Simulation summary

compound, symmetry, system, method, remark, result
NbRuMo4, Cmmm, -, r2SCAN, -, electrical resistivity at 300 K 21 uOhm cm
Hf3Pd2CuAl3, "P-62m, no. 189", -, r2SCAN, -, average Bader charge of Hf 1.60 e; average Bader charge of Pd -2.45 e; average Bader charge of Cu -2.72 e; average Bader charge of Al 0.94 e
Ba2TiSnO6, "Fm-3m, no. 225", -, r2SCAN, -, V/N 13 Å³/atom
Zr4VC4, "I4/m, no. 87", -, PBEsol, -, bulk elastic modulus 196 GPa
HfRh2Pd, "P4/mmm, no. 123", -, r2SCAN, -, bulk elastic modulus 224 GPa
ZnSc2Se4 spinel, -, at a temperature of 600 K, r2SCAN, -, 50% quantile of the κL-weighted phonon frequency distribution 43 cm^-1; 90% quantile of the κL-weighted phonon frequency distribution 111 cm^-1
PrCuIn, "P-62m, no. 189", -, r2SCAN, -, E_form -0.5 eV/atom
Zr3N2, "R-3c, no. 167", "(0001) facet, 10.4 Å thick layer", PBEsol, -, surface energy 2.7 J/m^2
ZrTiO4, "P1, no. 1", CB electrons, r2SCAN with spin–orbit coupling, "The electrons are so heavy that they may hop rather than move in bands, which the calculation assumes", (PF/τ)_max (300 K) 6.8 ×10¹⁰ W/(m K² s); (PF/τ)_max (600 K) 8.5 ×10¹⁰ W/(m K² s); (PF/τ)_max (900 K) 9.5 ×10¹⁰ W/(m K² s)
RbYO2, "R-3m, no. 166", "(10-14) facet, terminated by O over RbY", r2SCAN, -, surface energy 0.6 J/m^2
Cu3MgFe2O8, "R-3m, no. 166", "neutral O vacancy defect, 6c site (0, 0, 0.25), under O-rich conditions", r2SCAN+U, -, formation energy before relaxation 2.54 eV; variation of the total magnetic moment 0.0 Bohr magnetons
CdZn2STe2, "I-4m2, no. 119", uniaxial strain ε = +1.5% along [001], r2SCAN, -, lowest optical-branch frequency at the BZ center (negative for an imaginary mode) 39.42 cm^-1
TaTi, P4/nmm, 2 + 2 superlattice, PBEsol, -, V/N 17 Å³/atom
Nb3CrAl2C2, "P3m1, no. 156", -, PBEsol, -, "crystal density 6.297 g/cm^3; avg. NN distance rNN 2.265 Å; cell parameter a 3.040 Å; unit cell dimension c 13.47 Å; ⟨dNN⟩ (Nb site, 3-fold coordination) 2.163 Å"
FeGa4Al, "I4/mcm, no. 140", -, the RPA on the volume (on r2SCAN's orbitals), -, RPA atomic volume 15.80 Å³/atom
NbIr4Al3, "P4/mmm, no. 123", -, r2SCAN, -, density of states at the Fermi energy 0.22 per eV per atom
CdGaPS, "R3m, no. 160", -, r2SCAN, -, first-neighbor distance r(Ga–S) 2.33 Å; first-neighbor distance r(Ga–P) 2.39 Å; first-neighbor distance r(Cd–P) 2.52 Å
La2Zr2O7 pyrochlore, -, interstitial La, r2SCAN with HSE06 band edges, further charges may be stable, trap level Et − Ev (+3/+1) 4.32 eV; trap depth Ec − Et (+3/+1) 1.29 eV
HfPd6Cd, "P4/mmm, no. 123", lattice parameters set to HfPd6In values, r2SCAN, without LO-TO splitting, highest Γ-point phonon frequency 196 cm^-1
SbAsSe3, "Pnma, no. 62", -, r2SCAN+rVV10, -, depth of the monolayer conduction band minimum below the vacuum level 4.29 eV; overall nucleus-to-nucleus thickness of the 2D sheet 6.34 Å; center-to-center distance between adjacent layers in the bulk 6.93 Å; shortest distance between atoms in adjacent layers 3.39 Å
LuCuO2, "R-3m, no. 166", -, r2SCAN, -, r.m.s. amplitude of thermal vibration of Lu along the c-axis at T = 298 K 0.106 Å; rms displacement of Lu perpendicular to c at 298 K 0.065 Å; r.m.s. amplitude of thermal vibration of Cu along the c-axis at T = 298 K 0.072 Å; rms displacement of Cu perpendicular to c at 298 K 0.134 Å; r.m.s. amplitude of thermal vibration of O along the c-axis at T = 298 K 0.076 Å; rms displacement of O perpendicular to c at 298 K 0.086 Å
La5Ge6, "Cmmm, no. 65", -, r2SCAN, -, average atomic basin volume of lanthanum from Bader analysis 25.2 Å3; average atomic basin volume of germanium from Bader analysis 27.0 Å3
KSrRhO3, "C2/m, no. 12", -, r2SCAN, -, V/N 16 Å³/atom
C8H12Cl4N4Sn, "P21/c, no. 14", -, r2SCAN+rVV10, -, Sn 5s PDOS per atom integrated over occupied states 1.1; centroid of the occupied Sn 5s PDOS (E_VBM = 0) -6.87 eV; Sn 5p PDOS per atom integrated over occupied states 1.3; centroid of the occupied Sn 5p PDOS (E_VBM = 0) -3.19 eV; C 2p PDOS per atom integrated over occupied states 2.8; centroid of the occupied C 2p PDOS (E_VBM = 0) -4.75 eV
"junction between β-Al0.75In0.5Ga0.75O3 and β-Al1.25In0.5Ga0.25O3, pseudomorphic on β-Al1.25In0.5Ga0.25O3(−201)", -, -, a dielectric-dependent hybrid with spin–orbit coupling, this method failed a lab check: barrier for holes, ΔEv (β-Al0.75In0.5Ga0.75O3 relative to β-Al1.25In0.5Ga0.25O3) 0.199 eV
As2SeS2, "P21/c, no. 14", -, HSE06 with spin–orbit coupling, -, undoped conductivity σ divided by scattering time τ at 900 K 0.00011 ×10¹⁸ per Ω m s
ZnScSe, P4/nmm, -, r2SCAN, -, V/N 19 Å³/atom
LaAgSnSe3, P21/m, -, r2SCAN+rVV10 shifted to the HSE06 gap, -, calculated E_onset − Eg 0.41 eV; direct-transition absorption onset at α = 10 × 10⁴ cm⁻¹ 2.54 eV; α at 589 nm (direct transitions only) 2.2 per μm; theoretical maximum power conversion efficiency of a 0.5 μm thick solar cell from direct absorption 17.0 %
Ra2ZnN2, "I4/mmm, no. 139", -, r2SCAN, -, Vzz at the Ra nucleus 36.4 ×10²¹ V/m²; Ra-site field-gradient asymmetry parameter 0.00; Vzz at the Zn nucleus -20.3 ×10²¹ V/m²; Zn-site field-gradient asymmetry parameter 0.00; magnitude of e²qQ/h at the Zn site 60.0 MHz; highest nuclear quadrupole resonance frequency of zinc 18.0 MHz
Mg4SeTe3, I-42m, -, r2SCAN, -, lowest optical-branch frequency at the BZ center (negative for an imaginary mode) 63.37 cm^-1; direction-averaged optical dielectric constant 4.822; static refractive index n(0) averaged over directions 2.196; birefringence (ne − no) 0.004
Cs2RhOCl5, "Cmcm, no. 63", -, r2SCAN+rVV10, -, shear modulus μ 9.2 GPa; elastic modulus 23.9 GPa; Poisson's ratio 0.29; crystal density 3.80 g/cm^3; incompressibility K 18.8 GPa; A^U 0.54
Sr3Ag2Sn, "Cmmm, no. 65", -, r2SCAN, -, "bandwidth of hyperbolic dispersion 0.00 eV; mean ε2 over 800–2500 nm (interband only, no Drude term) 26"